According to r²SCAN, ZnZr<sub>4</sub>N<sub>3</sub> (zinc zirconium nitride) [P6<sub>3</sub>/mmc] has an energy above hull of 62 meV/atom, a cohesive energy of 6.33 eV/atom, a states at Fermi level of 0.41 per eV per atom, an unenhanced Sommerfeld coefficient of 7.68 mJ/(mol K²) and a density of 6.94 g/cm³.
At the r²SCAN level, LaRuPtGe<sub>2</sub> (lanthanum ruthenium platinum germanide) [P4/nmm] shows an energy above hull of 3 meV/atom, a cohesive energy of 5.63 eV/atom, a states at Fermi level of 0.42 per eV per atom, an unenhanced Sommerfeld coefficient of 5.00 mJ/(mol K²), a density of 10.14 g/cm³ and a formation energy with spin-orbit coupling of -0.888 eV/atom.
According to r²SCAN+rVV10, Ti2Te3Se [P-3m1] has an energy above hull of 12 meV/atom, a cohesive energy of 4.28 eV/atom, a states at Fermi level of 0.37 per eV per atom, an unenhanced Sommerfeld coefficient of 5.28 mJ/(mol K²), a density of 5.89 g/cm³ and a formation energy with spin-orbit coupling of -0.939 eV/atom.
According to r²SCAN, intermetallic Li<sub>2</sub>RhIn [F-43m] has an energy above hull of 0.0 meV/atom, a cohesive energy of 3.15 eV/atom, a states at Fermi level of 0.33 per eV per atom, an unenhanced Sommerfeld coefficient of 3.12 mJ/(mol K²) and a density of 6.26 g/cm³.
According to r²SCAN, intermetallic ScNiPdAu [I-4m2] has an energy above hull of 110 meV/atom, a cohesive energy of 4.65 eV/atom, a states at Fermi level of 0.37 per eV per atom, an unenhanced Sommerfeld coefficient of 3.48 mJ/(mol K²), a density of 10.97 g/cm³ and a formation energy with spin-orbit coupling of -0.610 eV/atom.
At the r²SCAN level, intermetallic Y<sub>2</sub>ScIn [P2<sub>1</sub>/m] shows an energy above hull of 43 meV/atom, a cohesive energy of 4.00 eV/atom, a states at Fermi level of 0.65 per eV per atom, an unenhanced Sommerfeld coefficient of 6.12 mJ/(mol K²) and a density of 5.01 g/cm³.
At the r²SCAN level, intermetallic HfTaRu<sub>2</sub> [P4/mmm] shows an energy above hull of 49 meV/atom, a cohesive energy of 7.32 eV/atom, a states at Fermi level of 0.67 per eV per atom, an unenhanced Sommerfeld coefficient of 6.28 mJ/(mol K²), a density of 14.34 g/cm³ and a formation energy with spin-orbit coupling of -0.608 eV/atom.
At the r²SCAN level, DyNiGe (dysprosium nickel germanide) [Pnma] shows an energy above hull of 0.0 meV/atom, a states at Fermi level of 0.55 per eV per atom, an unenhanced Sommerfeld coefficient of 3.93 mJ/(mol K²) and a density of 9.31 g/cm³.
At the r²SCAN level, Al8Fe4Tm [No. 139] shows an energy above hull of 0.0 meV/atom, a states at Fermi level of 0.46 per eV per atom, an unenhanced Sommerfeld coefficient of 14.0 mJ/(mol K²), a density of 5.38 g/cm³ and a net moment without 4f moments of 6.93 μB per formula unit.
According to r²SCAN, BaAu<sub>5</sub>Si<sub>2</sub> (barium gold silicide) [Immm] has an energy above hull of 76 meV/atom, a cohesive energy of 3.93 eV/atom, a states at Fermi level of 0.30 per eV per atom, an unenhanced Sommerfeld coefficient of 5.60 mJ/(mol K²), a density of 11.93 g/cm³ and a formation energy with spin-orbit coupling of -0.376 eV/atom.
According to r²SCAN, Pt3AgB [C2/m] has an energy above hull of 0.0 meV/atom, a cohesive energy of 5.48 eV/atom, a states at Fermi level of 0.32 per eV per atom, an unenhanced Sommerfeld coefficient of 3.80 mJ/(mol K²), a density of 16.13 g/cm³ and a formation energy with spin-orbit coupling of -0.231 eV/atom.
At the r²SCAN level, intermetallic Ca<sub>2</sub>Pd<sub>2</sub>Au<sub>5</sub>In [P4/mbm] shows an energy above hull of 65 meV/atom, a cohesive energy of 3.77 eV/atom, a states at Fermi level of 0.29 per eV per atom, an unenhanced Sommerfeld coefficient of 6.8 mJ/(mol K²), a density of 11.68 g/cm³ and a formation energy with spin-orbit coupling of -0.587 eV/atom.